Computed values

Rh$_{15}$Ir(BO$_{3}$)$_{16}$ [No. 148] / r²SCAN / m*$_{e}$ along the lightest axis: 2.14 m_e / m*$_{e}$ along the heaviest axis: 2.72 m_e / energy separation to the next conduction band at the CBM: 0.05 eV / closest approach in energy of the next band to the lowest conduction band in the vicinity of the CBM: 0.03 eV / splitting between the spin-up and spin-down conduction band minima: 0.00 eV / energy separation to the next band at the valence band maximum: 0.22 eV